crystal, symmetry, functional, result
LaSeO3F, "P-1, #2", GGA-PBEsol, unit cell volume (12 atoms) 229.4 Å³
InGa3O6, Cm, vdW-DF2, volume of the unit cell 254.9 Å³; number of atoms in the cell 20
GeSiCSn, P3m1, rev-vdW-DF2, conventional cell volume (Z = 1) 69.77 Å³
Na3BrI2, "I4/mmm, #139", GGA-PBEsol, cell volume (12 atoms) 368.9 Å³
ordered Cd0.8Hg0.2Te, "R3m, #160", Stillinger-Weber (force field), "volume of the conventional unit cell (hexagonal axes, 30 atoms) 1018 Å³"
Zr2TeS, Pmc21, HSE, unit-cell volume 177.3 Å³; number of formula units Z 2
Sn2S3Se, P3m1, rev-vdW-DF2, conventional cell volume 143.7 Å³; number of formula units Z 1
V4Mo3Ru, "P4/mmm, #123", PET-OMat-S (machine-learned potential), cell volume 114.0 Å³; number of formula units Z 1
In2Nb3Br9, "C2/m, #12", r²SCAN+rVV10, unit cell volume 1594 Å³; number of formula units Z 4
Ta3Ti3Ge2Si, "P-62m, #189", HSE, unit cell volume (9 atoms) 143.4 Å³
RbVBr3, "P63/mmc, #194", SevenNet-0 (machine-learned potential), cell volume (10 atoms) 322.3 Å³
Ni2SbSe2, "P63/mmc, #194", r²SCAN+rVV10, unit cell volume 180.5 Å³; number of atoms in the cell 10; volume per atom 18.05 Å³
ZrTiW2N2, "Amm2, #38", optB86b-vdW, volume of the unit cell 157.8 Å³; number of formula units Z 2
LaLu5IrTe2, "Amm2, #38", optPBE-vdW, cell volume 481.4 Å³; number of atoms in the cell 18
Ti2Si, "P63/mmc, #194", r²SCAN, volume of the conventional unit cell 89.76 Å³; number of atoms in the cell 6
zircon-type scandium orthophosphate, "I41/amd, #141", optB88-vdW, volume of the conventional unit cell (24 atoms) 255.0 Å³; volume per atom 10.63 Å³